Calculated properties

compound & symmetry & theory & remark & result \\
\hline
lithium copper gallium selenide LiCuGa$_2$Se$_4$ & I$\bar{4}$2m, #121 & sX-LDA & - & cell volume V (Z = 2) 346.3 Å³; volume per atom 21.64 Å³ \\
PtAu2NiSi4 & Pm & MACE-MPA-0 (machine-learned potential) & - & unit cell volume (8 atoms) 132.5 Å³ \\
sodium chromium oxide Na$_3$Cr$_4$O$_8$ & R$\bar{3}$m, #166 & DFT-PBE & - & cell volume V (hexagonal axes) 477.9 Å³; number of atoms in the cell 45 \\
Sr$_2$SbAs$_3$O$_{12}$ & P$\bar{3}$1m, #162 & DFT-HSE06 & - & volume of the conventional unit cell (Z = 2) 465.5 Å³ \\
NaSbTe2 & P4/mmm & BLYP & - & unit-cell volume 133.6 Å³; number of atoms in the cell 4 \\
strontium carbide SrC$_6$ & Pm$\bar{3}$m, #221 & DFT-r2SCAN & doubtful & cell volume 69.20 Å³; number of formula units Z 1 \\
Cs-In-Bi compound Cs$_2$InBi & R3, #146 & DFT-r2SCAN & - & unit cell volume (hexagonal axes, 48 atoms) 2232 Å³ \\
silver thallium selenide AgTlSe$_2$ & R$\bar{3}$m, #166 & DFT-HSE06 & - & cell volume (hexagonal axes) 279.1 Å³; number of atoms in the cell 12 \\
HfTaNbAu & F-43m & DFT (LDA) & - & unit cell volume (16 atoms) 280.3 Å³; volume per atom 17.52 Å³ \\
Au5Ge2Bi2 & C2/m & DFT-r2SCAN & - & unit-cell volume 429.1 Å³; number of formula units Z 2; volume per atom 23.84 Å³ \\
Ir-Sn compound Ir$_2$Sn & Pnma, #62 & DFT-PBE & - & cell volume V (Z = 4) 197.3 Å³ \\
barium mercury silicide BaHgSi & P6$_3$/mmc, #194 & DFT-r2SCAN & - & unit cell volume (Z = 2) 176.2 Å³ \\